Computed values

In2Ti2O7 (space group C2/m) (-2% biaxial strain in the (001) plane) was studied in SevenNet-l3i5 (machine-learned potential), where its V/N equals 13.9 Å³/atom.
Within SCAN+rVV10, a sheet of PtS2 (space group Pbca) (1 layer) is found to have an energy of cleavage of 0.32 J/m^2.
CaScZn10 (space group Pmmm) was studied in r2SCAN, where its average Bader charge of Ca equals 1.36 e, its average Bader charge of Sc equals 1.53 e and its average Bader charge of Zn equals -0.29 e.
Within r2SCAN, TaCo3B2 (space group Imma) is found to have a resistivity × MFP, worst axis of 35.3 ×10⁻¹⁶ Ω m².